- CsGaSe2-mC16: r2SCAN+rVV10 hole mass in the lightest direction 1.25 mₑ, hole mass in the heaviest direction 9.07 mₑ, distance from the holes' edge to the other spin's 0.00 eV, holes' distance to the next band at their edge 0.22 eV
- Zr2Se3 (space group C2/m): r2SCAN+rVV10 formation energy -1.6 eV/atom
- amorphous 77.8SiO2-7.2La2O3-11.1ZrO2-3.9P2O5 (mol%): r2SCAN+rVV10 (remark: a learned potential made the glass) Cahill-Pohl minimum thermal conductivity at 300 K 0.88 W/(m K), Cahill-Pohl minimum thermal conductivity at high temperature 0.97 W/(m K), longitudinal speed of sound 4.80 km/s, transverse speed of sound 2.78 km/s
- InGa2As3 (space group Cmc21): revM06 calculated band gap 2.2 eV